Computed values

When cubic K2SiH6 [Fm-3m] is calculated with PET-OMAD-S (machine-learned potential) (remark: doubtful), the orientation-averaged linear thermal expansion coefficient αL(300 K) is 45.65 ppm/K, the Gruneisen gamma at 300 K is 1.655, the heat capacity at 300 K under constant pressure is 114.21 J/(mol K) and the standard entropy at 298.15 K is 129.60 J/(mol K).